Computed values

## Mg6S4TeSe (P3)
DFT (PBEsol) results
volume of the unit cell: 295.7 Å³
number of formula units Z: 1

## VW2Mo3C6 (P3m1, No. 156)
DFT (PBE) results
volume of the unit cell: 123.2 Å³
number of formula units Z: 1

## ScAlTe3 (P3m1)
DFT (LDA) results
volume of the unit cell: 149.4 Å³
number of formula units Z: 1

## TiRhPtAl (I-4m2, No. 119)
hybrid DFT (HSE06) results
volume of the unit cell (8 atoms): 114.6 Å³
volume per atom: 14.32 Å³

## Hf2ZrTi3N6 (Cm)
DFT (PBEsol) results
volume of the unit cell (Z = 2): 252.8 Å³
volume per atom: 10.53 Å³

## AgAlTe2 (I-42d, No. 122)
r²SCANh results
volume of the unit cell: 490.1 Å³
number of atoms in the cell: 16

## Ca3ZnGe3 (C2/m, No. 12)
DFT (r2SCAN) results
volume of the unit cell (Z = 4): 639.5 Å³

## Bi (P4/nmm)
DFT (PBE) results
volume of the unit cell: 70.19 Å³
number of atoms in the cell: 2

## Mg4Au2In (R-3m, No. 166)
DFT (PBEsol) results
volume of the unit cell (hexagonal axes, Z = 3): 420.6 Å³
volume per atom: 20.03 Å³

## SbBN2 (P-6m2, No. 187)
rVV10 results
volume of the unit cell: 50.33 Å³
number of atoms in the cell: 4

## Sr3LaH9 (Pmma, No. 51)
DFT (r2SCAN) results
volume of the unit cell (Z = 2): 381.9 Å³

## Rh3Cu3Ni2 (R-3m, No. 166)
SevenNet-l3i5 (machine-learned potential) results
volume of the unit cell (hexagonal axes): 304.9 Å³
number of atoms in the cell: 24

## NaAsS2 (P21/c, No. 14)
optB88-vdW results
volume of the unit cell: 372.0 Å³
number of atoms in the cell: 16

## ZrPtAl (P-62c, No. 190)
DFT (r2SCAN) results
volume of the unit cell (18 atoms): 319.0 Å³
volume per atom: 17.72 Å³

## PdCu2Zn2 (R-3m, No. 166)
DFT (PBEsol) results
volume of the unit cell (hexagonal axes, Z = 3): 191.4 Å³

## IrCu3Al3 (R3m)
hybrid DFT (HSE06) results
volume of the unit cell (hexagonal axes): 287.5 Å³
number of atoms in the cell: 21

## InGaS2 (I4/mcm, No. 140)
optB88-vdW results
volume of the unit cell (16 atoms): 377.3 Å³

## AgCu2Al3 (P-3m1)
DFT (r2SCAN) results
volume of the unit cell (Z = 1): 84.56 Å³

## CrRuO5 (Immm, No. 71)
r²SCAN+rVV10 results
volume of the unit cell: 152.6 Å³
number of formula units Z: 2

## CdCl2-type MgCl2
r²SCAN+rVV10 results
volume of the unit cell (hexagonal axes): 199.2 Å³
number of atoms in the cell: 9
volume per atom: 22.13 Å³

## VZnBi (I4/mmm, No. 139)
r²SCAN-L results
volume of the unit cell: 233.2 Å³
number of atoms in the cell: 12
volume per atom: 19.44 Å³

## (NH4)2S4 (P21212)
r²SCAN+rVV10 results
volume of the unit cell: 400.4 Å³
number of atoms in the cell: 28

## Pb5C3Ge2 (R3m)
DFT (PBEsol) results
volume of the unit cell (hexagonal axes, 30 atoms): 680.1 Å³
volume per atom: 22.67 Å³

## CsNaLa2O4 (P2/m, No. 10)
r²SCAN+rVV10 results
volume of the unit cell: 308.2 Å³
number of formula units Z: 2